crystal  space group  theory  result
La5Zn4In  P4/mmm  r2SCAN  occupation n_5d per La atom 2.6; EF-referenced center of mass of the occupied La 5d partial DOS -1.55 eV; occupation n_4f per La atom 0.1; EF-referenced center of mass of the occupied La 4f partial DOS -0.92 eV; occupation n_3d per Zn atom 9.9; EF-referenced center of mass of the occupied Zn 3d partial DOS -7.16 eV
Sc3Hf3TiN8  R-3m  r2SCAN  occupation n_3d per Sc atom 1.4; EF-referenced center of mass of the occupied Sc 3d partial DOS -3.75 eV; occupation n_5d per Hf atom 2.1; EF-referenced center of mass of the occupied Hf 5d partial DOS -4.37 eV; occupation n_3d per Ti atom 2.2; EF-referenced center of mass of the occupied Ti 3d partial DOS -3.98 eV
La9Co2In3  P-3m1  r2SCAN  occupation n_5d per La atom 2.2; EF-referenced center of mass of the occupied La 5d partial DOS -1.51 eV; occupation n_4f per La atom 0.2; EF-referenced center of mass of the occupied La 4f partial DOS -1.32 eV; occupation n_3d per Co atom 7.9; EF-referenced center of mass of the occupied Co 3d partial DOS -2.41 eV
LaIn2Sn2  Cmcm  r2SCAN  occupation n_5p per In atom 1.8; EF-referenced center of mass of the occupied In 5p partial DOS -3.52 eV; occupation n_5s per Sn atom 1.5; EF-referenced center of mass of the occupied Sn 5s partial DOS -6.88 eV; occupation n_5p per Sn atom 2.4; EF-referenced center of mass of the occupied Sn 5p partial DOS -2.33 eV
Zn2TeSe  P-4m2  r2SCAN+rVV10  occupation n_4p per Se atom 5.2; occupied Se 4p band center relative to the valence band maximum -2.89 eV
CdAlNpO6  P-31c  r2SCAN  occupation n_4d per Cd atom 9.9; occupied Cd 4d band center relative to the valence band maximum -6.32 eV; occupation n_3p per Al atom 0.6; occupied Al 3p band center relative to the valence band maximum -3.92 eV; occupation n_6d per Np atom 1.7; occupied Np 6d band center relative to the valence band maximum -3.86 eV
MgCo6As2P2  Amm2  r2SCAN  occupation n_3d per Co atom 8.0; EF-referenced center of mass of the occupied Co 3d partial DOS -2.09 eV; occupation n_4s per As atom 1.6; EF-referenced center of mass of the occupied As 4s partial DOS -12.31 eV; occupation n_4p per As atom 3.9; EF-referenced center of mass of the occupied As 4p partial DOS -4.81 eV
Mg3Zn2  P42/mnm  r2SCAN  occupation n_3d per Zn atom 10; EF-referenced center of mass of the occupied Zn 3d partial DOS -7.74 eV
Y4PdAg  F-43m  r2SCAN  occupation n_4d per Y atom 2.1; EF-referenced center of mass of the occupied Y 4d partial DOS -1.39 eV; occupation n_4d per Pd atom 9.2; EF-referenced center of mass of the occupied Pd 4d partial DOS -3.76 eV; occupation n_4d per Ag atom 9.7; EF-referenced center of mass of the occupied Ag 4d partial DOS -4.92 eV
TlPbHgCl5  C2/c  r2SCAN+rVV10  occupation n_5d per Hg atom 10; occupied Hg 5d band center relative to the valence band maximum -5.66 eV; occupation n_3p per Cl atom 5.5; occupied Cl 3p band center relative to the valence band maximum -1.85 eV
K2(OH)Cl  P21/m  r2SCAN  occupation n_3p per K atom 6.0; occupied K 3p band center relative to the valence band maximum -11.73 eV; occupation n_2p per O atom 5.3; occupied O 2p band center relative to the valence band maximum -0.95 eV; occupation n_1s per H atom 0.3; occupied H 1s band center relative to the valence band maximum -3.84 eV
Rh3PdGa2  Pmc21  r2SCAN  occupation n_4p per Ga atom 2.0; EF-referenced center of mass of the occupied Ga 4p partial DOS -3.90 eV
Ni5Pd  Pmmn  r2SCAN  occupation n_3d per Ni atom 8.8; EF-referenced center of mass of the occupied Ni 3d partial DOS -2.28 eV; occupation n_4d per Pd atom 9.3; EF-referenced center of mass of the occupied Pd 4d partial DOS -3.80 eV
EuZrAs2  R-3m  r2SCAN  occupation n_4p per As atom 3.8; EF-referenced center of mass of the occupied As 4p partial DOS -2.67 eV
La2MgIr5B2  P4/mbm  r2SCAN  occupation n_2p per B atom 2.5; EF-referenced center of mass of the occupied B 2p partial DOS -4.74 eV
Ba2LaAg2TaO8  P4/mmm  r2SCAN  occupation n_4f per La atom 0.2; EF-referenced center of mass of the occupied La 4f partial DOS -2.62 eV; occupation n_5d per Ta atom 2.4; EF-referenced center of mass of the occupied Ta 5d partial DOS -5.02 eV; occupation n_2p per O atom 5.0; EF-referenced center of mass of the occupied O 2p partial DOS -3.50 eV
AlCrF6  P-31c  r2SCAN+U  occupation n_3p per Al atom 0.5; occupied Al 3p band center relative to the valence band maximum -5.03 eV; occupation n_3d per Cr atom 3.8; occupied Cr 3d band center relative to the valence band maximum -1.91 eV; occupation n_2p per F atom 5.6; occupied F 2p band center relative to the valence band maximum -3.55 eV
MnFe3S4  P-43m  r2SCAN  occupation n_3d per Mn atom 5.6; occupied Mn 3d band center relative to the valence band maximum -2.97 eV; occupation n_3d per Fe atom 6.5; occupied Fe 3d band center relative to the valence band maximum -3.08 eV; occupation n_3p per S atom 4.8; occupied S 3p band center relative to the valence band maximum -4.16 eV
La5NiGa2  Pbam  r2SCAN  occupation n_4s per Ga atom 1.2; EF-referenced center of mass of the occupied Ga 4s partial DOS -5.65 eV; occupation n_4p per Ga atom 2.2; EF-referenced center of mass of the occupied Ga 4p partial DOS -1.05 eV
HfFe4B2  P42/mnm  r2SCAN  occupation n_5d per Hf atom 3.1; EF-referenced center of mass of the occupied Hf 5d partial DOS -3.00 eV; occupation n_3d per Fe atom 6.7; EF-referenced center of mass of the occupied Fe 3d partial DOS -2.75 eV; occupation n_2p per B atom 2.8; EF-referenced center of mass of the occupied B 2p partial DOS -3.90 eV
La4PN2Te2  C2/m  r2SCAN+rVV10  occupation n_2p per N atom 3.8; occupied N 2p band center relative to the valence band maximum -1.35 eV; occupation n_5s per Te atom 1.7; occupied Te 5s band center relative to the valence band maximum -10.04 eV; occupation n_5p per Te atom 4.6; occupied Te 5p band center relative to the valence band maximum -1.64 eV
AuF4  Fdd2  r2SCAN  occupation n_5d per Au atom 8.3; occupied Au 5d band center relative to the valence band maximum -4.32 eV; occupation n_2p per F atom 5.5; occupied F 2p band center relative to the valence band maximum -2.82 eV
Ba3Ga4Ge2  C2/m  r2SCAN  occupation n_4s per Ge atom 1.4; EF-referenced center of mass of the occupied Ge 4s partial DOS -8.66 eV; occupation n_4p per Ge atom 3.3; EF-referenced center of mass of the occupied Ge 4p partial DOS -2.52 eV
Cs2Cu2F7  C2/m  r2SCAN  occupation n_5p per Cs atom 5.9; occupied Cs 5p band center relative to the valence band maximum -5.63 eV; occupation n_3d per Cu atom 9.0; occupied Cu 3d band center relative to the valence band maximum -2.11 eV; occupation n_2p per F atom 5.7; occupied F 2p band center relative to the valence band maximum -2.85 eV